Simulation summary

GaPdRuSc (111) [F4̄3m, #216], outermost layer half a plane of Pd, subsurface Ga and, on the other side, outermost layer half a plane of Pd, subsurface Sc; r2SCAN meta-GGA; mean specific surface energy: 1.99 J/m2; mean direction-averaged surface stress (tensile positive): 2.3 N/m
Ga₄Co₃Mn (100) [P4/mmm, #123], outermost layer 4 Ga, subsurface MnCo₃ and, on the other side, outermost layer MnCo₃, subsurface 4 Ga; r2SCAN meta-GGA; mean specific surface energy: 2.00 J/m2; mean direction-averaged surface stress (tensile positive): 1.7 N/m
ScBaO₃ (211) [Pm3̄m, #221], outermost layer 2 O, subsurface BaScO and, on the other side, outermost layer BaScO, subsurface 2 O; r2SCAN meta-GGA; mean specific surface energy: 0.80 J/m2; mean direction-averaged surface stress (tensile positive): -0.3 N/m
Bi₂ZnBa (001) [I4/mmm, #139], outermost layer half a plane of Ba, subsurface Bi and, on the other side, outermost layer half a plane of Ba, subsurface 2 Bi; r2SCAN+rVV10; mean specific surface energy: 0.73 J/m2; mean direction-averaged surface stress (tensile positive): 0.1 N/m